Simulation summary

- MgRu2Al3 (P4/mmm): DFT-r2SCAN energy above the hull (EAH) 70 meV atom⁻¹, cohesion energy 4.75 eV/atom, N(E_F) 0.21 per eV per atom, unenhanced Sommerfeld coefficient γ 2.94 mJ/(mol K²), mass density 5.78 g/cc
- SrZnGa2 (Pnma): DFT-r2SCAN energy above the hull (EAH) 45 meV atom⁻¹, cohesion energy 2.68 eV/atom, N(E_F) 0.37 per eV per atom, unenhanced Sommerfeld coefficient γ 3.52 mJ/(mol K²), mass density 5.44 g/cc
- LaAu8Al4 (I4/mmm): DFT-r2SCAN energy above the hull (EAH) 18 meV atom⁻¹, cohesion energy 4.02 eV/atom, N(E_F) 0.38 per eV per atom, unenhanced Sommerfeld coefficient γ 11.6 mJ/(mol K²), mass density 12.92 g/cc, DFT+SOC formation energy -0.525 eV/atom
- Ca3Pd7Ga2 (R-3m): DFT-r2SCAN energy above the hull (EAH) 6 meV atom⁻¹, cohesion energy 4.15 eV/atom, N(E_F) 0.33 per eV per atom, unenhanced Sommerfeld coefficient γ 9.2 mJ/(mol K²), mass density 7.55 g/cc
- Nb3Ir4Ga (P4/mmm): DFT-r2SCAN energy above the hull (EAH) 35 meV atom⁻¹, cohesion energy 6.93 eV/atom, N(E_F) 0.63 per eV per atom, unenhanced Sommerfeld coefficient γ 11.84 mJ/(mol K²), mass density 15.13 g/cc, DFT+SOC formation energy -0.583 eV/atom
- CaPtSn (Pnma): DFT-r2SCAN energy above the hull (EAH) 0.0 meV atom⁻¹, cohesion energy 4.68 eV/atom, N(E_F) 0.38 per eV per atom, unenhanced Sommerfeld coefficient γ 2.67 mJ/(mol K²), mass density 8.75 g/cc, DFT+SOC formation energy -0.979 eV/atom
- MnPtZn2 (Fm-3m): DFT-r2SCAN energy above the hull (EAH) 37 meV atom⁻¹, cohesion energy 3.42 eV/atom, N(E_F) 0.30 per eV per atom, unenhanced Sommerfeld coefficient γ 2.80 mJ/(mol K²), mass density 11.24 g/cc, DFT+SOC formation energy -0.443 eV/atom
- ErAl2Ge2 (P-3m1): DFT-r2SCAN energy above the hull (EAH) 0.0 meV atom⁻¹, N(E_F) 0.27 per eV per atom, unenhanced Sommerfeld coefficient γ 3.20 mJ/(mol K²), mass density 5.99 g/cc; vs measured: density = 6.032 g/cm³ (Al2CaSi2 type, X-ray density, powder XRD Rietveld)
- Sc5RhIn4 (P4/mmm): DFT-r2SCAN energy above the hull (EAH) 13 meV atom⁻¹, cohesion energy 4.17 eV/atom, N(E_F) 0.52 per eV per atom, unenhanced Sommerfeld coefficient γ 12.3 mJ/(mol K²), mass density 6.17 g/cc
- Sc11Ir4Sn9 (Cmmm): DFT-r2SCAN energy above the hull (EAH) 42 meV atom⁻¹, cohesion energy 5.02 eV/atom, N(E_F) 0.45 per eV per atom, unenhanced Sommerfeld coefficient γ 25.7 mJ/(mol K²), mass density 7.76 g/cc, DFT+SOC formation energy -0.760 eV/atom
- GeNb3O6 (P63/mcm): DFT-r2SCAN energy above the hull (EAH) 294 meV atom⁻¹, cohesion energy 6.24 eV/atom, N(E_F) 0.26 per eV per atom, unenhanced Sommerfeld coefficient γ 6.1 mJ/(mol K²), mass density 5.60 g/cc
- TaNbW14 (Cmmm): DFT-r2SCAN energy above the hull (EAH) 3 meV atom⁻¹, cohesion energy 7.91 eV/atom, N(E_F) 0.35 per eV per atom, unenhanced Sommerfeld coefficient γ 13.3 mJ/(mol K²), mass density 18.34 g/cc, DFT+SOC formation energy -0.043 eV/atom